First-principles data

CdSnO3 (Pnma), 119Sn Mössbauer spectrum
functional: r2SCAN
Sn Mössbauer isomer shift with respect to CaSnO3 or SnO2: 0.09 mm/s
QS(Sn): -0.27 mm/s
principal component of the electric field gradient at the tin site: 3.23 ×10²¹ V/m²
EFG asymmetry parameter η at the Sn site: 0.22

La2PtSn (Amm2), Sn-119 Moessbauer spectrometry
functional: r2SCAN
Sn Mössbauer isomer shift with respect to CaSnO3 or SnO2: 1.91 mm/s
QS(Sn): 0.73 mm/s
principal component of the electric field gradient at the tin site: -7.75 ×10²¹ V/m²
EFG asymmetry parameter η at the Sn site: 0.96

NiSnF6 (R-3), Sn-119 Moessbauer spectrometry
functional: r2SCAN
Sn Mössbauer isomer shift with respect to CaSnO3 or SnO2: -0.32 mm/s
QS(Sn): 0.08 mm/s
principal component of the electric field gradient at the tin site: -0.98 ×10²¹ V/m²
EFG asymmetry parameter η at the Sn site: 0.00

InSnVCl6 (P312), 119Sn Mössbauer spectrum
functional: r2SCAN+rVV10
Sn Mössbauer isomer shift with respect to CaSnO3 or SnO2: 4.21 mm/s
QS(Sn): -0.30 mm/s
principal component of the electric field gradient at the tin site: 3.63 ×10²¹ V/m²
EFG asymmetry parameter η at the Sn site: 0.00

Y2Rh5Zn2Sn (P4/mbm), Sn-119 Moessbauer spectrometry
functional: r2SCAN
Sn Mössbauer isomer shift with respect to CaSnO3 or SnO2: 1.42 mm/s
QS(Sn): -0.12 mm/s
principal component of the electric field gradient at the tin site: 1.42 ×10²¹ V/m²
EFG asymmetry parameter η at the Sn site: 0.00

Y3RhPd2InSn2 (Amm2), 119Sn Mössbauer spectrum
functional: r2SCAN
Sn Mössbauer isomer shift with respect to CaSnO3 or SnO2: 1.69 mm/s
QS(Sn): 0.44 mm/s
principal component of the electric field gradient at the tin site: -5.20 ×10²¹ V/m²
EFG asymmetry parameter η at the Sn site: 0.35

SnGe2Cl6 (C2/c), Sn-119 Moessbauer spectrometry
functional: r2SCAN+rVV10
Sn Mössbauer isomer shift with respect to CaSnO3 or SnO2: 3.80 mm/s
QS(Sn): 1.10 mm/s
principal component of the electric field gradient at the tin site: -13.3 ×10²¹ V/m²
EFG asymmetry parameter η at the Sn site: 0.07

BaAuIn2Sn (Imm2), 119Sn Mössbauer spectrum
functional: r2SCAN
Sn Mössbauer isomer shift with respect to CaSnO3 or SnO2: 2.20 mm/s
QS(Sn): 1.03 mm/s
principal component of the electric field gradient at the tin site: -11.5 ×10²¹ V/m²
EFG asymmetry parameter η at the Sn site: 0.72